ZrHfIr6 (space group P4/mmm) by PBEsol -> density of states within about 0.2 eV of the Fermi level 0.708 states/eV per atom, shear modulus (Hill average) 167.2 GPa, Young's modulus (Hill average) 423.6 GPa, elastic constant C11 562.7 GPa, elastic constant C12 112.1 GPa, elastic constant C13 231.4 GPa
HfNb2C3 (space group P-3m1) by PBEsol -> lowest optical phonon at the zone centre (negative if imaginary) 129.4 cm⁻¹, resistivity from phonons at 300 K (in the basal plane) 21.43 μΩ cm, resistivity from phonons at 300 K (along c) 22.28 μΩ cm, electron-phonon coupling constant λ 0.579, electrons' mean free path at 300 K 5.508 nm
Sc4Ir3Pt (space group #166) by r2SCAN -> mean Bader basin volume (Sc) 9.6 Å³, mean Bader basin volume (Ir) 24.2 Å³, mean Bader basin volume (Pt) 23.9 Å³
Ba2Cu2GaF12 (space group #2) by r2SCAN -> mean phonon frequency (Ba) 88 cm-1, mean phonon frequency (Cu) 251 cm-1, mean phonon frequency (Ga) 252 cm-1, mean phonon frequency (F) 285 cm-1
LaBi2Cu2O4Te2 (space group I4/mmm) by r2SCAN+rVV10 -> nearest neighbours (Bi–O) 2.25 Å, nearest neighbours (La–O) 2.50 Å, nearest neighbours (Cu–Te) 2.60 Å
C2H8Br2N4S2Se (space group P21/c) by r2SCAN+rVV10 -> field gradient Vzz (Se) -76.5 ×10²¹ V/m², field gradient's asymmetry (Se) 0.22
CsPt(SO4)2 (space group #2) by r2SCAN -> sizes of spin moments (with spin-orbit coupling, Pt) 0.31 μB
Ni(H2PO2)2·6H2O (space group C2/c) by HSE06 -> calculated least direct gap 6.28 eV
monoclinic Li2Fe(SO4)2 by r2SCAN+U -> elastic constant (C44) 42.9 GPa, elastic constant (C55) 24.8 GPa, elastic constant (C66) 26.5 GPa, elastic constant (C15) 2.9 GPa, elastic constant (C25) 3.1 GPa, elastic constant (C35) -1.4 GPa
RbLiBaF4 (space group #63) by HSE06 -> calculated least direct gap 8.83 eV, calculated band gap with spin-orbit coupling 8.83 eV
V2CAs (space group #194) by AM05 -> spin moment of V 0.00 μB
NaTlFe2Br8 (space group #12) by HSE06 -> sizes of the largest moments within atomic spheres (Fe) 3.92 μB, sizes of the largest moments within atomic spheres (Br) 0.14 μB
Ruddlesden-Popper Ba2SnO4 (space group #139), Ba on the Sn site by r2SCAN with HSE06 band edges -> transition level above valence band (-1/-2) 2.33 eV, transition level below conduction band (-1/-2) 2.04 eV
Pb2Cd2SnSe5 (010) surface (space group #166), 8.4 Å film by LDA -> surface ionization energy 4.95 eV
La2NiB10 (space group #55) by r2SCAN -> elastic constant (C11) 377 GPa, elastic constant (C12) 116 GPa, elastic constant (C13) 53.9 GPa, elastic constant (C22) 386 GPa, elastic constant (C23) 48.9 GPa, elastic constant (C33) 481 GPa
TaSi2 on AlN(10-10) by r2SCAN -> interface energy 2.63 J/m²